DFT (r2SCAN) predicts that cubic chromium(III) nitride has a cell volume V (8 atoms) of 71.60 Å³.

hybrid DFT (HSE06) predicts that tetragonal TaHf₄N₄ (I4/m, no. 87) has a unit-cell volume (Z = 2) of 224.3 Å³.

DFT (r2SCAN) gives hexagonal CaNaSb (P6̄2m, no. 189) a volume of the conventional unit cell (9 atoms) of 259.8 Å³.

optPBE-vdW gives rhombohedral Cd₄STe₃ (R3m, no. 160) a unit cell volume (hexagonal axes) of 813.9 Å³ and a number of formula units Z of 3.

DFT (r2SCAN) gives tetragonal Cu₄Hf₃ (I4/mmm, no. 139) a cell volume V of 222.7 Å³ and a number of formula units Z of 2.

PET-OMat-S (machine-learned potential) gives cubic CdMg₃Te₄ (Pm3̄m, no. 221) a unit cell volume of 218.6 Å³ and a number of atoms in the cell of 8.

MACE-MPA-0 (machine-learned potential) gives α-HGaO2 (Pnma) a volume of the unit cell of 136.5 Å³ and a number of formula units Z of 4.

MACE-MPA-0 (machine-learned potential) gives Pb2GeMgTe4 (Cmmm) a volume of the unit cell (16 atoms) of 506.7 Å³ and a volume per atom of 31.67 Å³.

r²SCAN+U predicts that monoclinic RuCu₃Tl₂F₁₂ (C2/m, no. 12) has a volume of the conventional unit cell of 569.5 Å³ and a number of atoms in the cell of 36.

DFT (LDA) gives ferroelectric lithium metaniobate a cell volume (hexagonal axes, Z = 6) of 307.3 Å³.

DFT (r2SCAN) gives monoclinic ZrSrSi₂O₇ (P2₁/c, no. 14) a cell volume V (44 atoms) of 589.2 Å³.

PET-OMat-S (machine-learned potential) gives GeSi6C (Pm) a unit cell volume (8 atoms) of 143.2 Å³.

optB88-vdW gives cubic InAl₃Se₄ (Pm3̄m, no. 221) a unit-cell volume of 185.8 Å³ and a number of formula units Z of 1.

DFT (r2SCAN) gives tetragonal InAu₂AgSb₂ (P4̄m2, no. 115) a cell volume V (6 atoms) of 143.0 Å³ and a volume per atom of 23.84 Å³.

MACE-MPA-0+D3(BJ) (machine-learned potential) predicts that trigonal aluminium antimonate (P3₁21, no. 152) has a unit cell volume (Z = 3) of 266.8 Å³.

PET-MAD-S 1.6 (machine-learned potential) predicts that trigonal Zn₂SSe (P3m1, no. 156) has a unit cell volume of 84.73 Å³, a number of formula units Z of 1 and a volume per atom of 21.18 Å³.